DFT results

FeNiCu2 (I-4m2); LDA; Ku: -0.662 MJ/m³; local orbital moment on the most magnetic species: 0.074 μ_B; Poisson's ratio (Voigt–Reuss–Hill average): 0.337; vL (polycrystal): 5.778 km s⁻¹; polycrystalline transverse sound velocity: 2.866 km s⁻¹; Debye temperature from elastic wave velocities: 435.1 K